DFT results

Calculations on Na5NiO4 (space group Pbca) with r2SCAN+U yield a magnetic moment per formula unit of 0.00 μB.
With r2SCAN+rVV10, we obtain for Ra4CuO5 (space group Cmcm) a magnetic moment per formula unit of 0.00 μB.
With DFT-HSE06, we obtain for the indium gallium nitride InGa3N4 (space group No. 186) a magnetic moment per formula unit of 0.00 μB.
With DFT-r2SCAN, we obtain for Mn4Fe3Al intermetallic (space group No. 166) a magnetic moment per formula unit of 12.75 μB.
Calculations on the gallium aluminum telluride GaAlTe2 (space group No. 8) with optB86b-vdW yield a magnetic moment per formula unit of 0.00 μB.
Calculations on BAsO3 (space group No. 198) with DFT-r2SCAN yield a magnetic moment per formula unit of 0.00 μB.
Calculations on the potassium nickel chloride K2NiCl4 (space group No. 139) with AM05 (remark: other calculations of this phase find no net moment) yield a magnetic moment per formula unit of 0.66 μB.
With r2SCAN+U, we obtain for lukechangite-(Ce) (Na3Ce2(CO3)4F) a magnetic moment per formula unit of 2.00 μB.
Calculations on La4Si2O7Se3 (space group No. 141) with DFT-r2SCAN yield a magnetic moment per formula unit of 0.00 μB.
Calculations on the bismuth magnesium oxide Bi2MgO4 (space group No. 14) with r2SCAN+rVV10 yield a magnetic moment per formula unit of 0.00 μB.
With DFT-r2SCAN, we obtain for Re4Os3Ir3Al10 (space group P4mm) a magnetic moment per formula unit of 0.00 μB.
Calculations on Ni3Fe intermetallic (space group No. 194) with DFT-PBEsol yield a magnetic moment per formula unit of 4.61 μB.
Calculations on LiZn6RuMo16O56 (space group No. 1) with DFT-r2SCAN (remark: the magnetic order is undecided) yield a magnetic moment per formula unit of 3.00 μB.
Calculations on the lutetium vanadium copper phosphide Lu2V3Cu9P7 (space group No. 6) with DFT-PBE (remark: another spin order may be lower) yield a magnetic moment per formula unit of 1.11 μB.
With DFT-r2SCAN, we obtain for the yttrium manganese gallium carbide YMn2GaC (space group No. 63) a magnetic moment per formula unit of 0.00 μB.
Calculations on KAcTe2 (space group R-3m) with r2SCANh yield a magnetic moment per formula unit of 0.00 μB.
With DFT-PBE, we obtain for the barium copper selenide Ba2CuSe3 (space group No. 174) (remark: another spin order may be lower) a magnetic moment per formula unit of 0.80 μB.
With r2SCAN+U, we obtain for LaYCoAlO6 (space group Pc) a magnetic moment per formula unit of 0.00 μB.
Calculations on MnFePtPd (space group P4mm) with DFT (LDA) (remark: not the ground state) yield a magnetic moment per formula unit of 7.74 μB.
Calculations on the potassium europium zinc antimonide K2EuZnSb2 (space group No. 26) with PBE+U (remark: another spin order may be lower) yield a magnetic moment per formula unit of 6.99 μB.
With DFT-HSE06, we obtain for nickel niobate (space group No. 12) (remark: other calculations of this phase find no net moment) a magnetic moment per formula unit of 2.00 μB.
With DFT-HSE06, we obtain for GaTa3O9 (space group C2/c) a magnetic moment per formula unit of 0.00 μB.
Calculations on RbVOI4 (space group No. 12) with HSE06+D3(BJ) (remark: another spin order may be lower) yield a magnetic moment per formula unit of 1.20 μB.
Calculations on PrMg5Bi4 intermetallic (space group No. 164) with DFT-r2SCAN (remark: 4f moments left out) yield a magnetic moment per formula unit of 0.00 μB.
Calculations on Ba4Ti3GeO12 (space group No. 160) with DFT-r2SCAN yield a magnetic moment per formula unit of 0.00 μB.
Calculations on Fe8Co7Ni intermetallic (space group No. 123) with LDA (VWN) yield a magnetic moment per formula unit of 35.05 μB.
With r2SCAN+rVV10, we obtain for RuCo6 (space group R-3) (remark: another spin order may be lower) a magnetic moment per formula unit of 12.60 μB.
With DFT-r2SCAN, we obtain for the manganese nickel arsenide MnNiAs (space group No. 189) a magnetic moment per formula unit of 0.00 μB.
Calculations on CdSrCrSnO6 (space group No. 216) with DFT-PBEsol (remark: another spin order may be lower) yield a magnetic moment per formula unit of 1.94 μB.
With DFT-r2SCAN, we obtain for indium(III) telluride (space group No. 44) a magnetic moment per formula unit of 0.00 μB.
Calculations on YbPO4 (space group I41/amd) with MS2 (remark: in its own antiferromagnetic order) yield a magnetic moment per formula unit of 0.00 μB.
With DFT-r2SCAN, we obtain for CaNi2Cu2Al (space group Cmmm) a magnetic moment per formula unit of 0.00 μB.